Simulation summary

* PtBiSb (P213): r2SCAN density 11.94 g/cm³, energy above competing phases 12 meV/atom, cohesive energy 3.89 eV/atom, states at Fermi level 0.18 per eV per atom
* SrSiF6 (R-3, No. 148): r2SCAN density 4.11 g/cm³, energy above competing phases -106 meV/atom, cohesive energy 5.28 eV/atom
* Rb2PtBr5 (I4/mmm, No. 139): r2SCAN+rVV10 density 4.61 g/cm³, cohesive energy 3.10 eV/atom
* ZrNb4AlSn2 (I4/mcm, No. 140): PBE density 7.88 g/cm³, energy above competing phases 59 meV/atom, cohesive energy 5.75 eV/atom, states at Fermi level 0.66 per eV per atom
* La3HgN (Imma, No. 74): r2SCAN density 7.87 g/cm³, cohesive energy 4.35 eV/atom, states at Fermi level 0.47 per eV per atom
* Li2Ca2MgO4 (R-3m, No. 166): r2SCAN density 3.10 g/cm³, cohesive energy 4.95 eV/atom
* CsSr2Cl5 (I4/mcm, No. 140): r2SCAN+rVV10 density 3.41 g/cm³, cohesive energy 4.18 eV/atom
* NpGa2 (P6_3/mmc, No. 194): r2SCAN density 9.60 g/cm³, energy above competing phases 8 meV/atom, cohesive energy 3.89 eV/atom, states at Fermi level 0.44 per eV per atom
* Na2MgIn3 (P4/mmm): PBE density 4.42 g/cm³, energy above competing phases 14 meV/atom, cohesive energy 1.89 eV/atom, states at Fermi level 0.43 per eV per atom
* Na2AgSbS4 (P-42m, No. 111): r2SCAN density 3.13 g/cm³, energy above competing phases 65 meV/atom
* SrAuGe3 (I4mm, No. 107): r2SCAN density 7.69 g/cm³, cohesive energy 3.78 eV/atom, states at Fermi level 0.25 per eV per atom
* K2NiF4-type Rb2ZnF4: r2SCAN+rVV10 density 4.54 g/cm³, energy above competing phases -10 meV/atom, cohesive energy 3.89 eV/atom
* MnTcI6 (R3, No. 146): r2SCAN+U+rVV10 density 5.32 g/cm³, energy above competing phases -10 meV/atom
* TaMnGe (P-62m, No. 189): r2SCAN density 11.42 g/cm³, energy above competing phases -36 meV/atom, cohesive energy 5.36 eV/atom, states at Fermi level 0.54 per eV per atom
* KBaAs (P6_3/mmc, No. 194): r2SCAN+rVV10 density 4.18 g/cm³, energy above competing phases 163 meV/atom, cohesive energy 2.92 eV/atom
* Ba2SrCl6 (P-62m): r2SCAN+rVV10 density 3.88 g/cm³, cohesive energy 4.59 eV/atom